Simulation summary

r2SCAN meta-GGA gives the (01-11) facet of Ba3Zr2TiO9 [P-3m1, #164] (top layer Zr2TiO6, then Ba3O3, from the bulk band edges) a surface electron affinity (EA) of 3.10 eV.

HSE06 hybrid DFT predicts that CaMn3Sn4O12 [Im-3] has a largest unsigned sphere-projected magnetic moment among manganese sites of 4.21 μB.